First-principles data

At the DFT-r2SCAN level, tetragonal Mn$_{2}$IrPt (P4/mmm, No. 123) shows a formation energy of -0.59 eV per atom.
In the lab, Fe3Si (DO3, Fm-3m) shows a saturation moment per atom of 1.2 μB (extrapolated to 0 K). According to DFT-r2SCAN, cubic Fe$_{3}$Si (Pm$\bar{3}$m, No. 221) has a net magnetic moment of 1.89 μB per atom.